DFT results

Ag6Al [C2/m] by MACE-MPA-0 (machine-learned potential) → wavenumber of the lowest-lying optical phonon at the Brillouin zone centre (negative if imaginary) 57.92 cm-1
P213 RhSi(111) on Fm-3m HgF2(111) by r²SCAN+rVV10 with HSE06 band edges (remark: this method failed a lab check: a barrier's change between two metals on one substrate) → Ec − EF at the interface 0.0607 eV, EF − Ev at the interface 2.42 eV
CdAlSbS [R3m], substitutional N impurity at the S site by DD-RSH-CAM → E(0/1-) - E_VBM 0.05 eV, E_CBM - E(0/1-) 1.20 eV
Sb3O6TeCl [Cm] by r²SCAN+rVV10 → average electron effective mass 0.95 mₑ
Mg6Ir5In [Cmmm] by r²SCAN → Im ε_inter at ħω = 3 eV 8.4, Im ε_inter at ħω = 5 eV 6.3
Ca3Ag3Sb2As [P-62m] by r²SCAN → occupation n_4d per Ag atom 9.9, occupied Ag 4d band center relative to the Fermi level -5.04 eV, occupation n_5s per Sb atom 1.7, occupied Sb 5s band center relative to the Fermi level -9.75 eV, occupation n_5p per Sb atom 4.7, occupied Sb 5p band center relative to the Fermi level -2.62 eV
Nb6Ru5Pt [C2/m] by r²SCAN → real permittivity ε′ at 633 nm 5.0, imaginary part of the dielectric function at 633 nm 40
strontium aluminate (SrAl2O4) [C2], hole transport by r²SCAN + SOC (remark: The holes are so heavy that they may hop rather than move in bands, which the calculation assumes) → thermopower S with 1e+18 carriers/cm³ at 600 K 851 μV K⁻¹, thermopower S with 1e+19 carriers/cm³ at 600 K 652 μV K⁻¹, thermopower S with 1e+20 carriers/cm³ at 600 K 454 μV K⁻¹, thermopower S with 1e+21 carriers/cm³ at 600 K 255 μV K⁻¹
Ag2CuAsSe4 [I-4], negative charge carriers (e⁻) by r²SCAN + SOC (remark: The undoped crystal's own electrons and holes change the coefficient by 10 μV/K or more up to 10¹⁹ per cm³ at 300 K, up to 10²⁰ at 600 K and up to 10²⁰ at 900 K, and the second set's often at heavier doping and lower temperature too. Those values hang on the gap, and on giving electrons and holes the same relaxation time. r2SCAN can close a real gap. HSE06 gives these bands a gap of 0.41 eV) → maximum power factor per unit relaxation time (PF/τ) at room temperature 4.9 ×10¹⁰ W/(m K² s), maximum power factor per unit relaxation time (PF/τ) at 600 K 14 ×10¹⁰ W/(m K² s), maximum power factor per unit relaxation time (PF/τ) at 900 K 22 ×10¹⁰ W/(m K² s)
AgCuAl2Te4 [I-4] by Boltzmann equation in r²SCAN+rVV10 → Wigner coherence term as a fraction of the total lattice thermal conductivity at room temperature (r2SCAN, Boltzmann transport) 2.00 %, max/min LTC anisotropy at room temperature (DFT-r2SCAN + BTE) 1.23, lattice thermal conductivity along the least conductive direction at room temperature (BTE, r2SCAN) 3.40 W/m·K, mean phonon Γ/ω at room temperature (r2SCAN BTE) 1.61 %, average κ_lat (r2SCAN+vdW, 300 K) 3.92 W/m·K
Li4Be3(PO4)3Br sodalite by r²SCAN → bulk modulus divided by modulus of rigidity 1.57, longitudinal elastic wave velocity (vl) 7.15 km s⁻¹, shear-wave speed cs 4.20 km s⁻¹, mean sound velocity vm 4.65 km s⁻¹, θ_Debye 615 K, κ_min 1.7 W/m·K
RbIrTe2 [R-3m] by r²SCAN+rVV10 → energy above the hull (EAH) 57 meV per atom, crystal binding energy relative to isolated atoms 3.97 eV per atom, ρ 7.66 g/cm3, formation energy with SOC -0.591 eV per atom